Calculated properties

[r2SCAN+rVV10 with HSE06 band edges] P63mc CdSe(11-20) on F-43m BAs(110): Ev(CdSe) - Ev(BAs) = -1.10 eV, Ec(CdSe) - Ec(BAs) = -1.39 eV
[r2SCAN] Ca2Cu3Al [P63/mmc]: λ at the reflectance dip = 660 nm, dip reflectance = 65 %